DFT results

Calculations on Y2MnCo2Ni [C2/m] with r2SCAN yield a cell volume V (12 atoms) of 193.8 Å³.

With r2SCAN, we obtain for Y$_{16}$Bi$_{15}$RuO$_{48}$ [P1, triclinic] a cell volume V (80 atoms) of 1266 Å³.

Calculations on cyanospinel K$_2$Cd(CN)$_4$ with LAK yield a cell volume V of 2097 Å³ and a number of formula units Z of 8.

Calculations on NaHoTi$_2$O$_6$ [Pmn2$_1$, orthorhombic] with r2SCAN yield a cell volume V (20 atoms) of 217.8 Å³ and a volume per atom of 10.89 Å³.